Formula & Symmetry & Functional & Remark & Result \\
\hline
SrSc2HfO6 & R-3 & DFT-r2SCAN & - & volume of the unit cell (hexagonal axes) 421.3 Å³; number of formula units Z 3; volume per atom 14.04 Å³ \\
Hf4 S5 Te3 & P3m1, trigonal & r2SCAN+D3(BJ) & - & volume of the unit cell 304.2 Å³; number of formula units Z 1; volume per atom 25.35 Å³ \\
Al4Se3 & Pnnm & r2SCAN+rVV10 & - & volume of the unit cell (28 atoms) 607.3 Å³ \\
As1 Cr1 Fe1 O6 Sr1 & R3, rhombohedral & DFT-PBE & - & volume of the unit cell (hexagonal axes) 379.5 Å³; number of atoms in the cell 30 \\
Ge1 Si7 & Cm, monoclinic & DFT-r2SCAN & - & volume of the unit cell (16 atoms) 327.1 Å³ \\
Hf4GaC2 & Cmcm & DFT-r2SCAN & - & volume of the unit cell 440.2 Å³; number of formula units Z 4 \\
La1 P1 S4 Th2 & Pna2_1, orthorhombic & r2SCAN+rVV10 & - & volume of the unit cell 760.6 Å³; number of formula units Z 4 \\
strontium lanthanum gallate & I4mm, tetragonal & DFT-r2SCAN & - & volume of the unit cell 186.9 Å³; number of atoms in the cell 14 \\
Ba2Zn3CdO6 & C2 & DFT-HSE06 & - & volume of the unit cell 336.7 Å³; number of formula units Z 2 \\
Ge1 Se2 Sn1 & Pmc2_1, orthorhombic & DFT (LDA) & - & volume of the unit cell 187.5 Å³; number of formula units Z 2 \\
Ti3WN6 & Ia-3 & DFT-r2SCAN & - & volume of the unit cell 850.4 Å³; number of formula units Z 8 \\
Al1 Tl8 & C2/m, monoclinic & DFT-HSE06 & - & volume of the unit cell 522.3 Å³; number of atoms in the cell 18 \\
Br4 Cl2 Ir1 K2 & C2/m, monoclinic & vdW-DF-cx & doubtful & volume of the unit cell (18 atoms) 503.0 Å³ \\
Bi3SbS2Te4 & Cm & SevenNet-0+D3(BJ) (machine-learned potential) & - & volume of the unit cell 604.4 Å³; number of atoms in the cell 20 \\
Ag3 Ti1 & Pm-3m, cubic & DFT-PBE & - & volume of the unit cell (Z = 1) 72.29 Å³; volume per atom 18.07 Å³ \\
Ge1 S1 Se1 & P2_1/m, monoclinic & r2SCAN+D3(BJ) & - & volume of the unit cell (Z = 2) 127.9 Å³ \\
YZrSb & I4/mmm & DFT-PBEsol & - & volume of the unit cell (12 atoms) 292.3 Å³ \\
C1 Pb2 Sn1 & Ama2, orthorhombic & DFT-PBEsol & - & volume of the unit cell (16 atoms) 405.0 Å³ \\
Ge6 Pb2 Si3 Sn1 & Cm, monoclinic & DFT (LDA) & - & volume of the unit cell 581.5 Å³; number of formula units Z 2 \\
CdSc2InN & P4/mmm & DFT-r2SCAN & - & volume of the unit cell 91.06 Å³; number of atoms in the cell 5 \\
Nb1 Si1 Ta1 & P3m1, trigonal & DFT-PBEsol & - & volume of the unit cell 51.59 Å³; number of formula units Z 1 \\
Pb2CdSnTe4 & P4mm & optPBE-vdW & - & volume of the unit cell 270.4 Å³; number of formula units Z 1 \\
TiMoC & R-3m & DFT-HSE06 & - & volume of the unit cell (hexagonal axes) 224.4 Å³; number of atoms in the cell 18 \\
C2 Ta1 Ti2 & P-3m1, trigonal & DFT-PBEsol & - & volume of the unit cell (Z = 1) 60.55 Å³ \\